Simulation summary

## Ta2O5 (Pmmn)
HSE06+D3(BJ) results
lowest optical phonon at the zone centre (negative if imaginary): 22.10 cm⁻¹

## In3GaSe2S2 (R3m)
r2SCAN+D3(BJ) results
calculated smallest direct gap: 1.114 eV

## Ga4NPAs2 (P-4m2)
DFT-PBEsol results
volume: 18.8 Å³ per atom

## TlPbPO4 (P21/m)
r2SCAN+rVV10 results
electron mass (along [10−1]): 0.48 m_e
electron mass (along b): 0.48 m_e
electron mass (at 10° from [101]): 0.68 m_e

## V2Ni9Ag (P4/mmm)
DFT-r2SCAN results
resistivity times mean free path along worst axis: 64.3 ×10⁻¹⁶ Ω m²

## Ag2HfCl6 (P-31m)
vdW-DF2 results
mean electron mass: 0.64 electron masses

## Ce2Fe17H3 (R-3m)
DFT-r2SCAN results
electrons per atom (filled shells, Ce 5d): 2.8
band centre from the Fermi level (filled shells, Ce 5d): -2.53 eV
electrons per atom (filled shells, Ce 4f): 1.1
band centre from the Fermi level (filled shells, Ce 4f): -0.56 eV
electrons per atom (filled shells, Fe 3d): 6.7
band centre from the Fermi level (filled shells, Fe 3d): -2.44 eV

## CsCu2Sc3Te6 (C2/m)
HSE06 + SOC results
undoped Seebeck coefficient (best conducting, 300 K): 557 μV/K
undoped Seebeck coefficient (best conducting, 600 K): 286 μV/K
undoped Seebeck coefficient (best conducting, 900 K): 180 μV/K
undoped Seebeck coefficient (second, 300 K): -151 μV/K
undoped Seebeck coefficient (second, 600 K): -138 μV/K
undoped Seebeck coefficient (second, 900 K): -126 μV/K